Calculated properties

Task: estimate the DFT-r2SCAN result for the Hf-Pd-Al compound Hf3PdAl3 (space group No. 63).
Answer: zz component of the Pd electric-field-gradient tensor in its principal axis system -7.33 ×10²¹ V/m², quadrupole asymmetry parameter for palladium 0.56, magnitude of the Pd quadrupole coupling constant 117 MHz and highest nuclear quadrupole resonance frequency of palladium 33.3 MHz

Q: What does r²SCAN + spin-orbit coupling give for Mn4CoRu3 (space group P4/mmm)?
A: The magnetocrystalline energy is 0.028 meV per magnetic atom, the magnetic hardness parameter √(K/(μ₀M_s²)) is 0.34, the upper bound on (BH)_max is 329 kJ/m³ and the spin-only saturation magnetization μ₀M_s is 1.52 T.

Q: What does DFT-r2SCAN give for V6SnSb (space group Pm-3)?
A: The elastic tensor component C11 is 336 GPa, the elastic tensor component C12 is 104 GPa and the elastic tensor component C44 is 47.2 GPa.

Task: estimate the Boltzmann equation in r²SCAN+rVV10 result for lithium gallium tin phosphide (LiGa3SnP4) (space group No. 186).
Answer: relative coherence contribution to the lattice thermal conductivity at 300 K (BTE, r2SCAN) 0.55 %, lattice thermal conductivity anisotropy κ_max/κ_min at 300 K (dispersion-corrected r2SCAN) 3.9, lowest directional κ_L at 300 K (r2SCAN+vdW) 5.41 W/mK, average frequency-normalised phonon broadening at 300 K from r2SCAN including dispersion interactions 2.1 % and lattice thermal conductivity (κ_xx + κ_yy + κ_zz)/3 at 300 K (r2SCAN, BTE) 15.90 W/mK

Q: What does DFT-r2SCAN give for AgAu2InY3Zn2 (space group No. 38) (remark: metallic, and in good metals electrons carry most of the heat)?
A: The Pugh ratio (K/G) is 2.76, the longitudinal sound velocity is 3.87 km s⁻¹, the v_t is 1.91 km s⁻¹, the average acoustic velocity is 2.15 km s⁻¹, the Θ_D is 231 K and the κ_min is 0.56 W/mK.

Q: What does DFT-r2SCAN give for AsMg2P3Si2 (space group No. 5)?
A: The static ε_r is 10.

Task: estimate the r²SCAN+rVV10 result for barium calcium aluminum arsenide (Ba2CaAl2As4) (space group No. 12) (temperature: 300 K).
Answer: 50% quantile of the κ_L-weighted phonon frequency distribution 47 cm^-1 and 90% quantile of the κ_L-weighted phonon frequency distribution 127 cm^-1

Q: What does HSE06 + spin-orbit coupling give for BiSbTe3 (space group No. 11)?
A: The intrinsic thermopower along the most conductive direction at 300 K is -198 μV/K, the intrinsic thermopower along the most conductive direction at 600 K is -80 μV/K, the intrinsic thermopower along the most conductive direction at 900 K is -54 μV/K, the 300 K undoped thermopower along the axis of second-highest σ is -52 μV/K, the 600 K undoped thermopower along the axis of second-highest σ is -79 μV/K and the 900 K undoped thermopower along the axis of second-highest σ is -83 μV/K.